{"compound": "YScPdAu", "space_group": "F-43m", "method": "DFT-r2SCAN", "volume of the conventional unit cell [Å³]": 328.0, "number of atoms in the cell": 16}